Computed values

Crystal	Space group	Case	Functional	Electronic heat capacity coefficient [mJ/(mol K²)]
intermetallic Cr6SnPb	Pm-3, #200	-	PBEsol+DMFT	24.704
barium zirconium niobium oxide (Ba2ZrNbO6)	Fm-3m, #225	at 2 GPa	PBEsol+DMFT	8.70
D022 VPd3	-	-2% biaxial strain in the (001) plane	PBEsol+DMFT	15.032
hafnium zirconium rhodium antimonide (Hf3Zr3RhSb2)	P-62m, #189	-	PBEsol+DMFT	15.345
Ni3Co3Ga2	Pmmm	+1.2% biaxial strain in the (001) plane	PBEsol+DMFT	98.72
MoSe2	P21/m	-3.6% biaxial strain in the (001) plane	PBEsol+DMFT	2.559
intermetallic Ru5Rh3	Im-3m, #229	on the lattice of Ru5Co3	PBEsol+DMFT	61.440
vanadium ruthenium telluride (VRu3Te6)	R-3, #148	-	PBEsol+DMFT	12.18
vanadium chromium manganese germanide (VCrMnGe)	F-43m, #216	-3.6% uniaxial strain along [110]	PBEsol+DMFT	17.596
Zr2FeIr2CoAl2	P-4m2, #115	+1.5% uniaxial strain along [001]	PBEsol+DMFT	21.680
NbRh2Al3	P4/mmm	-	PBEsol+DMFT	6.540
tungsten ruthenium palladium silicide (WRuPdSi3)	Pmm2, #25	-	PBEsol+DMFT	2.694